Simulation summary

Task: estimate the r2SCAN result for a Hf3InB(1 0 0) slab (Pm-3m, cubic) (HfIn termination above Hf2B).
Answer: work function φ 3.4 eV

Q: What does PBEsol give for a (100) thin film of Ca2Pd2Bi (about 8 Å thick (on the ordered crystal's own axes), with Mg for the outermost Ca)?
A: The work function φ is 3.6 eV.

Q: What does r2SCAN give for a SrZn5(10-11) slab (P6/mmm, hexagonal) (Zn termination above Zn and Zn)?
A: The work function φ is 4.2 eV.

Q: What does r2SCAN give for the (031) surface of CsRb8AuO (Cmcm)?
A: The work function φ is 2.0 eV.

Q: What does r2SCAN give for a Ti5Si2P2(1 1 0) slab (Cmce, orthorhombic) (a half-occupied layer of TiP termination above TiP)?
A: The work function φ is 4.3 eV.

Task: estimate the PBEsol result for a (101) thin film of Ti4PtZn (about 9 Å thick, with Nb for the outermost Ti).
Answer: work function φ 3.7 eV

Task: estimate the r2SCAN result for a V2CH(10-17) slab (R-3m, rhombohedral).
Answer: work function φ 3.8 eV

Q: What does LDA give for the (100) surface of ZrTa2C (Cmmm) (4.8 Å film)?
A: The work function φ is 4.1 eV.

Task: estimate the r2SCAN result for a La2PdAu3Ge4(0 0 1) slab (P4mm, tetragonal) (Ge termination above 2 Au).
Answer: work function φ 4.6 eV

Q: What does r2SCAN give for the (100) surface of TmRh3B (Pm-3m) (ending in TmRh over Rh2B)?
A: The work function φ is 4.0 eV.

Q: What does r2SCAN give for an YBi12O20(1 1 1) slab (I23, cubic) (Bi3O7 termination above 3 O)?
A: The work function φ is 5.5 eV.

Q: What does r2SCAN give for a PrCuCd(10-10) slab (P-62m, hexagonal) (a half-occupied layer of Cd termination above Cu)?
A: The work function φ is 3.6 eV.

Task: estimate the r2SCAN result for the (001) surface of DyRh2Ge2 (I4/mmm) (ending in Dy over Ge).
Answer: work function φ 2.7 eV

Task: estimate the r2SCAN result for an Y3Ru4Al12(10-11) slab (P63/mmc, hexagonal) (4 Al termination above 2 Al).
Answer: work function φ 4.0 eV

Task: estimate the r2SCAN result for the (20-21) surface of HfTi3C2 (P-3m1).
Answer: work function φ 3.9 eV

Q: What does BEEF-vdW give for a (001) thin film of ScPdIn2 (about 11 Å thick (on the ordered crystal's own axes))?
A: The work function φ is 4.2 eV.

Q: What does r2SCAN give for a Tb2Mg(1 1 0) slab (I4/mmm, tetragonal)?
A: The work function φ is 3.2 eV.

Task: estimate the r2SCAN result for a Fe2Ir(0 0 1) slab (Cmcm, orthorhombic).
Answer: work function φ 5.0 eV

Task: estimate the r2SCAN result for a Zr2ZnGa2(2 0 1) slab (P4/mbm, tetragonal).
Answer: work function φ 4.3 eV

Task: estimate the HSE06 result for a Ca3Mg4Y2(10-10) slab (P-3m1, trigonal) (9.5 Å film).
Answer: work function φ 2.9 eV

Task: estimate the r2SCAN result for a UNi2Zn3(0 1 0) slab (Imm2, orthorhombic).
Answer: work function φ 4.0 eV

Q: What does r2SCAN give for a BiFeO4(1 1 0) slab (I41md, tetragonal) (2 O termination above BiFe)?
A: The work function φ is 6.6 eV.

Task: estimate the r2SCAN result for a CoAuO2(10-10) slab (P63/mmc, hexagonal) (no spin).
Answer: work function φ 4.9 eV

Q: What does r2SCAN give for a ScZr5N4(2 0 -1) slab (C2/m, monoclinic) (Zr termination above 2 N, Zr and Sc)?
A: The work function φ is 3.8 eV.

Task: estimate the optPBE-vdW result for a V5Mo4(1 1 0) slab (I4/mmm, tetragonal) (19.3 Å film).
Answer: work function φ 4.8 eV

Q: What does r2SCAN give for a RhCu3Ga3(0001) slab (P63/m, hexagonal) (4.1 Å film)?
A: The work function φ is 4.5 eV.

Task: estimate the r2SCAN result for the (100) surface of SrCu3Si2 (C2/m).
Answer: work function φ 3.4 eV

Q: What does r2SCAN give for an Y3Ni4B4C3(0 0 1) slab (I4/mmm, tetragonal) (YC termination above B, 2 Ni, B, YC and B)?
A: The work function φ is 2.9 eV.

Q: What does r2SCAN give for a half-Heusler TiIrSb(1 0 0) slab (Ir termination above TiSb)?
A: The work function φ is 4.2 eV.

Task: estimate the r²SCAN+SOC result for a Nb5Ru6Pd(0 0 1) slab (Immm, orthorhombic) (6.4 Å film).
Answer: work function φ 4.7 eV

Task: estimate the r2SCAN result for an ordered Hf0.25Zr0.75Ru(0001) slab (R-3m, rhombohedral) (a half-occupied layer of Ru termination above Zr, Ru and Hf).
Answer: work function φ 3.6 eV

Q: What does r2SCAN give for an YCu4Al(1 0 0) slab (Cmmm, orthorhombic)?
A: The work function φ is 4.1 eV.